First-principles data

[r²SCAN] strontium silver platinum oxide Sr₂AgPtO₆ (P2₁/c): net magnetic moment = 3.0 μB/formula unit
[GGA-PBEsol] calcium plutonium oxide CaPuO₄ (R3̄m): magnetic moment = 2.00 μB/formula unit
[r²SCAN+rVV10] Cu₂O₆Se (C2) (remark: the magnetic order is undecided): total spin moment = 0.34 μB per formula unit
[r²SCAN] Ag₂CuSbTe₄ (I4̄2m): magnetic moment = 0.00 μB per formula unit
[r²SCAN+rVV10] Cl₁₀K₄ORe₂ (I4/mmm): magnetic moment = 0.00 μB per formula unit
[r²SCAN] Heusler Pd₂SnTb (remark: other calculations of this phase find no net moment): magnetic moment = 6.07 μB/formula unit
[LDA] vanadium aluminum oxide VAlO₃ (P6₃/mmc) (remark: another spin order may be lower): magnetic moment per formula unit = 2.0 μB
[HSE] AlAsGa₂Te₃ (Cm): total magnetic moment = 0.00 μB per formula unit